Zr2TaSb in P4/mmm by rSCAN => cell volume (4 atoms) 83.98 Å³, volume per atom 21.00 Å³
tetragonal Tl2SeI4 in I4/mmm by PET-OMAD-S (machine-learned potential) => cell volume 539.5 Å³, number of atoms in the cell 14